DFT results

- monoclinic NiPt$_3$Si$_4$ (space group P2$_1$/m): r2SCAN temperature coefficient of resistivity at room temperature 0.37 % per K, volume resistivity at 77 K 3.8 μΩ-cm, ρ$_{wire}$ (8 nm, 300 K, best of three axes) 32 μΩ-cm, current-weighted MFP at room temperature 7.9 nm, Drude scattering time τ at room temperature 11 fs, electronic contribution to the thermal conductivity at room temperature (Wiedemann–Franz law) 32 W/m-K